According to HSE06 hybrid DFT, Fr3Sb2Cl9 (P-3m1) has a calculated least direct gap of 3.05 eV, a calculated band gap with spin-orbit coupling of 2.67 eV and a calculated least direct gap with spin-orbit coupling of 2.84 eV.
At the r2SCAN meta-GGA level, Pd6Ge2Sb (P-62m) shows a unscreened plasma energy of free electrons of 4.26 eV, a least unscreened plasma energy over polarisations of 4.14 eV, a lowest plasmon of 14.96 eV, a plasmonic quality −ε1/ε2 at 633 nm of 0.09, a sunlight absorbed by an opaque piece of 40 % and a daylight through a 10 nm film of 22 %.
According to HSE06 hybrid DFT, CsRbB2Br8 (P-3) has a calculated band gap of 5.97 eV.
According to r²SCAN+rVV10, orthorhombic chrome carbide (001) on top of cubic aluminum phosphide (100) has a shortest distance across of 2.25 Å and an interface dipole of -1.52 eV.
According to mBEEF, the (110) HfCrRuAl surface (F-43m) (15.4-Å-thick slab) has a largest spin moment on one atom of 3.564 μB.
According to r²SCAN and r²SCAN+rVV10, Cu2C4N2H3SCl (P-1) has an electronic permittivity of 4.82, an ionic permittivity of 5.21, a refractive index of 2.19, a birefringence of 0.391, a reflectance below the gap of 0.140 and an electronic polarisability of 20.4 Å³ per formula unit.
At the r²SCAN+U level, SrV4O10 (Cm) shows a mean Bader charge (Sr) of 1.71 e, a mean Bader charge (V) of 2.26 e and a mean Bader charge (O) of -1.07 e.
At the r²SCAN with HSE06 band edges level, the sodium vacancy in Na2UO2(P2O7) (Pna21) (Wyckoff site 4a, (x, y, z) = (0.03, 0.02, 0), atomic chemical potentials minimizing the defect formation energy) (remark: further charges may be stable) shows a formation energy with Fermi level at valence band top (charge 0) of 1.25 eV and a formation energy with Fermi level at valence band top (charge -1) of 2.79 eV.
At the r2SCAN meta-GGA level, La2Ir4Ga3Al (P-4m2) shows a states at the Fermi level per eV per atom of its element (La 5d) of 0.44, a states at the Fermi level per eV per atom of its element (La 4f) of 0.063, a states at the Fermi level per eV per atom of its element (Ir 5d) of 0.32, a states at the Fermi level per eV per atom of its element (Ga 4s) of 0.056, a states at the Fermi level per eV per atom of its element (Ga 4p) of 0.27 and a states at the Fermi level per eV per atom of its element (Al 3p) of 0.36.
According to r2SCAN meta-GGA, CaNiIn2 (Cmcm) has a reflectance (450 nm) of 54 %, a reflectance (550 nm) of 51 %, a reflectance (633 nm) of 48 % and a reflectance (650 nm) of 48 %.
According to r2SCAN meta-GGA, Y2AuGe3 (Fmmm) has a states at the Fermi level of 0.30 per eV per atom.
At the MACE-MPA-0 (machine-learned potential) level, Hf2GaB6 (P6/mmm) shows a lowest optical phonon at the zone centre (negative if imaginary) of 115.4 cm⁻¹.
According to r²SCAN + SOC, holes in HgBeSe2 (I-42d) has a highest power factor over relaxation time (with a coefficient of at least 100 microvolt per K, 300 K) of 7.7 ×10¹⁰ W/(m K² s).
At the GGA-PBEsol level, KCd2Mg2As3 (R-3m) shows a volume of 25.3 Å³/atom.
According to r²SCAN+rVV10, AgBeCl4 (I-4) has a formation energy of -1.08 eV/atom.
According to r2SCAN meta-GGA, La2YGaC (P4/mmm) has a colour CIELAB (L*) of 76, a colour CIELAB (a*) of -1, a colour CIELAB (b*) of 3 and a colour CIELAB (C*) of 3.
According to r²SCAN+U, Sr2Cr2O5N (P4/mmm) has an electrons per atom (filled shells, Cr 3d) of 4.1, a band centre from the Fermi level (filled shells, Cr 3d) of -3.46 eV, an electrons per atom (filled shells, O 2p) of 5.0, a band centre from the Fermi level (filled shells, O 2p) of -2.80 eV, an electrons per atom (filled shells, N 2p) of 3.8 and a band centre from the Fermi level (filled shells, N 2p) of -3.49 eV.
According to r²SCAN+rVV10, Ac3N2 (R-3m) has a net magnetic moment of 0.00 μB/atom.
At the r²SCAN+DMFT at 600 K with a fixed double counting level, Mg2Ti (P-3m1) (double counting: fixed, bands: r2scan, kelvin: 600) shows a magnetic ions' share of the states at the poorer edge of the gap by DMFT, taken as 0 if there is no gap or a wide band sets it of 0.00 %.
According to r2SCAN meta-GGA, stannite-type Cu2HgSnTe4 (+1.5% (001) biaxial strain) has a calculated band gap of 0.00 eV.
According to r²SCAN+rVV10, tetragonal Ca4As2O(103) on top of cubic aluminum arsenide (110) has a work of separation of 1.10 J/m², a shortest distance across of 2.33 Å and an interface dipole of -0.301 eV.
At the r²SCAN+rVV10 level, BaTa3Se6 (P63/mcm) shows an absorption of a small sphere in water (400 to 700 nm) of 7.9 μm²/μm³ and an absorption of a small sphere in water (700 to 1350 nm) of 0.47 μm²/μm³.
At the r²SCAN with HSE06 band edges level, antisite gallium on the titanium sublattice in Ga4TiO8 (C2/m) (under the most favorable growth conditions for the defect) shows a formation energy with Fermi level in mid gap of 0.73 eV.
According to r²SCAN+U, Na2CuZnF6 (P21/c) has a net magnetic moment of 0.00 μB/atom.